formula & symmetry & functional & result \\
\hline
Ba2F2Se & I4/mmm, #139 & r2SCAN & unit cell volume (Z = 2) 243.8 Å³ \\
Cu2N2Sr & P2/m, #10 & PBEsol & unit cell volume 67.97 Å³; number of atoms in the cell 5 \\
Mo4FeNiB4 & C2/m & SevenNet-l3i5 (machine-learned potential) & unit cell volume 208.2 Å³; number of formula units Z 2 \\
LaYRhCu & Amm2 & r2SCAN+rVV10 & unit cell volume (8 atoms) 178.4 Å³ \\
Au2Ba3In9 & Immm, #71 & r2SCAN & unit cell volume 789.6 Å³; number of atoms in the cell 28 \\
B6La & Pm-3m, #221 & PBE & unit cell volume 71.69 Å³; number of atoms in the cell 7; volume per atom 10.24 Å³ \\
Fe4Pt5Zn & P4/mmm & r2SCAN & unit cell volume (Z = 1) 139.5 Å³ \\
Ag5Cl4F & I4/mmm, #139 & r2SCAN & unit cell volume (Z = 2) 426.3 Å³ \\
In3GaP2Sb2 & Cm & PBEsol & unit cell volume 452.9 Å³; number of formula units Z 2 \\
Fe17K13O32 & I-4, #82 & HSE06 & unit cell volume 1983 Å³; number of formula units Z 2; volume per atom 15.99 Å³ \\
Ge2MoPd & P21, #4 & PBEsol & unit cell volume (8 atoms) 121.0 Å³ \\
Li2Pt & P6/mmm, #191 & r2SCAN & unit cell volume 39.96 Å³; number of formula units Z 1 \\
Pt3Ga2Ge & P21/m & r2SCAN & unit cell volume (Z = 2) 192.6 Å³ \\
MoSb & P63/mmc, #194 & PBEsol & unit cell volume 83.35 Å³; number of atoms in the cell 4 \\
TaSi3C2Ge2 & P3m1 & GFN1-xTB (tight binding) & unit cell volume (8 atoms) 122.7 Å³; volume per atom 15.34 Å³ \\
LiFe2Br6 & Pnnm & r2SCAN+U+rVV10 & unit cell volume 439.4 Å³; number of atoms in the cell 18 \\
LiBr & I4/mmm & rev-vdW-DF2 & unit cell volume (8 atoms) 195.0 Å³; volume per atom 24.38 Å³ \\
Ba2BrClN6 & Pm, #6 & PBEsol & unit cell volume 193.4 Å³; number of formula units Z 1 \\
C2CrTi & R-3m, #166 & r2SCAN & unit cell volume (hexagonal axes) 113.2 Å³; number of atoms in the cell 12; volume per atom 9.430 Å³ \\
MgZr3 & I4/mmm, #139 & PBEsol & unit cell volume 173.0 Å³; number of atoms in the cell 8; volume per atom 21.62 Å³ \\
Os2ReSi2Y & Cmmm, #65 & PBE & unit cell volume (Z = 2) 198.2 Å³ \\
Ga4O8Ti & C2/m, #12 & SG4 & unit cell volume 291.7 Å³; number of atoms in the cell 26 \\
Sr2Pd3Ge & R-3m & r2SCAN & unit cell volume (hexagonal axes, Z = 3) 366.2 Å³; volume per atom 20.35 Å³ \\
CuGaS2 & Ima2, #46 & r2SCAN & unit cell volume 597.3 Å³; number of formula units Z 8 \\